Calculated properties

compound; symmetry; method; result
Ac3In; P63/mmc; PET-OMat-S (machine-learned potential); "volume of the conventional unit cell 308.8 Å³; number of formula units Z 2; volume per atom 38.61 Å³"
MnO; P4/nmm, no. 129; r2SCAN+U+rVV10; "unit cell volume (Z = 2) 47.12 Å³; volume per atom 11.78 Å³"